Computed values

With PBEsol, we obtain for HfCu (space group Cm) a cell volume of 261.9 Å³, a number of atoms in the cell of 16 and a volume per atom of 16.37 Å³.
With r2SCAN, we obtain for beta-SrCN2 (space group R-3m) a cell volume V (hexagonal axes, Z = 3) of 207.0 Å³ and a volume per atom of 17.25 Å³.
Calculations on spinel MgIn2Se4 with r²SCAN+D3(BJ) yield a unit cell volume of 1432 Å³ and a number of atoms in the cell of 56.
Calculations on LaAuSb2 (space group P4/nmm) with revPBE yield a unit cell volume (Z = 2) of 217.1 Å³.
Calculations on Cu2Sc2S3Te (space group C2) with PBEsol yield a unit cell volume of 304.6 Å³ and a number of formula units Z of 2.
With PBEsol, we obtain for CrCoPt2 (space group P4/mmm) (remark: doubtful) a unit cell volume (Z = 1) of 52.85 Å³.
With rVV10, we obtain for C32H34N2O2S2 (space group P-1) (remark: doubtful: the cell isn't fully relaxed) a conventional cell volume of 643.9 Å³ and a number of atoms in the cell of 72.
With r2SCAN, we obtain for Nb4Co3Ir (space group Pm) a conventional cell volume (Z = 1) of 118.8 Å³.
With r²SCAN+rVV10, we obtain for Ba6Ge2Br3Cl (space group C2/m) a unit cell volume (24 atoms) of 913.4 Å³.
Calculations on LiSc2RuO6 (space group P21/c) with r2SCAN yield a cell volume (Z = 2) of 206.8 Å³.
Calculations on Pd8In3Bi (space group P-6m2) with LAK yield a volume of the conventional unit cell (12 atoms) of 223.2 Å³ and a volume per atom of 18.60 Å³.
Calculations on CuGe64 (space group R-3m) with PBEsol yield a volume of the conventional unit cell (hexagonal axes, Z = 3) of 4432 Å³ and a volume per atom of 22.73 Å³.
With LDA, we obtain for Hf3Ni2Si3 (space group Cmcm) a unit cell volume (32 atoms) of 465.8 Å³.
With SevenNet-l3i5+D3(BJ) (machine-learned potential), we obtain for MgSn7O8 (space group R3m) a unit cell volume (hexagonal axes) of 895.7 Å³ and a number of formula units Z of 3.
With r2SCAN, we obtain for Y2NiC4 (space group Ibam) a volume of the unit cell of 363.4 Å³, a number of atoms in the cell of 28 and a volume per atom of 12.98 Å³.
Calculations on Sn (space group Fmmm) with optB88-vdW yield a volume of the conventional unit cell (4 atoms) of 112.8 Å³.
With HSE06, we obtain for ordered SnS0.25Se0.75 (space group R-3m) a unit-cell volume (hexagonal axes) of 634.8 Å³, a number of atoms in the cell of 24 and a volume per atom of 26.45 Å³.
With rVV10, we obtain for La2HFCl4 (space group C2/m) a unit cell volume of 749.9 Å³, a number of formula units Z of 4 and a volume per atom of 23.43 Å³.
With r2SCAN, we obtain for cubic CdIn2S4 a volume of the unit cell (56 atoms) of 1301 Å³ and a volume per atom of 23.24 Å³.
Calculations on NbSi (space group Pnma) with PET-OMAD-S (machine-learned potential) yield a cell volume (Z = 4) of 121.2 Å³.
Calculations on PbSi3Ge4 (space group Amm2) with PBE yield a unit-cell volume (16 atoms) of 391.8 Å³.
With r2SCAN, we obtain for ordered Ta0.5Nb0.5Rh3 (space group P4/mmm) a conventional cell volume of 115.9 Å³, a number of atoms in the cell of 8 and a volume per atom of 14.48 Å³.
Calculations on LuCu5S4 (space group Pmn21) with r2SCAN yield a unit-cell volume (Z = 2) of 346.4 Å³.
With PBEsol, we obtain for Sc2AlN3 (space group I-4m2) a unit-cell volume of 155.1 Å³ and a number of formula units Z of 2.
With HSE06, we obtain for AlB2-type MgB2 a unit-cell volume of 28.54 Å³ and a number of atoms in the cell of 3.
With HSE03, we obtain for Hf3BN2 (space group Immm) a unit cell volume of 148.3 Å³ and a number of atoms in the cell of 12.
With PBEsol, we obtain for Ba8Ge2AsP (space group I4/mmm) a volume of the conventional unit cell (24 atoms) of 933.4 Å³.
Calculations on Si2CGe (space group P3m1) with PBEsol yield a conventional cell volume (Z = 2) of 124.0 Å³.
With vdW-DF-cx, we obtain for RuMo2 (space group I4/mmm) a volume of the unit cell of 89.55 Å³, a number of formula units Z of 2 and a volume per atom of 14.93 Å³.
Calculations on BeV2O4 (space group Fd-3m) with PBE yield a unit-cell volume (Z = 8) of 499.0 Å³.
With r2SCAN, we obtain for Rh2O3(II) a unit cell volume of 203.0 Å³, a number of atoms in the cell of 20 and a volume per atom of 10.15 Å³.
With PBE, we obtain for PbThF6 (space group P-6m2) a conventional cell volume (8 atoms) of 117.8 Å³.